## Pt2Pd2Te6SeS in Cm
rVV10 results
cell volume V: 590.3 Å³
number of formula units Z: 2